Compound	Symmetry	System	Theory	Remark	Result
hcp La	-	pressure: 8 GPa	WC	doubtful	N(E) within ~0.2 eV of EF 1.331 states/eV per atom
TaRhAl2	P4/mmm	-	DFT-r2SCAN	-	N(E) within ~0.2 eV of EF 0.482 states/eV per atom; average Fermi velocity 5.316 10⁵ m/s; Hill-averaged shear modulus GH 79.51 GPa; VRH-averaged elastic modulus E 208.4 GPa; elastic stiffness constant C11 274.1 GPa; elastic stiffness constant C12 154.5 GPa
AlCu2	Immm	on the lattice of NiCu2	DFT-PBEsol	-	N(E) within ~0.2 eV of EF 0.233 states/eV per atom; average Fermi velocity 11.49 10⁵ m/s
AuCuIn	F-43m	same cell size and shape as AuAgIn	DFT-PBEsol	-	N(E) within ~0.2 eV of EF 0.428 states/eV per atom; average Fermi velocity 10.18 10⁵ m/s